{"compound": "Rb4OF2", "space_group": "Pbam", "method": "r²SCAN+rVV10", "E_form [eV atom⁻¹]": -2.13}
{"compound": "Ca2CuN", "space_group": "Cmcm", "method": "r2SCAN meta-GGA", "unscreened Drude plasma frequency ħω_p [eV]": 2.50, "smallest eigenvalue of the unscreened plasma frequency tensor [eV]": 0.27, "ħω of the lowest plasmon [eV]": 1.08, "width of the transparent region above the plasmon frequency [eV]": 0.00, "solar absorptance of an opaque sample [%]": 55, "visible light transmittance of a 10 nm film [%]": 42}
{"compound": "TiMo3C2N2", "space_group": "P-3m1", "method": "DFT (PBEsol)", "remark": "doubtful", "phonon-limited in-plane resistivity ρab at 300 K [micro-ohm cm]": 47.03, "c-axis resistivity due to electron-phonon scattering at 300 K [micro-ohm cm]": 72.73, "e-ph coupling constant": 0.506, "electronic mean free path ℓ at 300 K [nm]": 3.237}
{"compound": "Y10IrSb5", "space_group": "Pmc21", "method": "r²SCAN+rVV10", "DOS at the Fermi level (SOC included) [per eV per atom]": 0.63}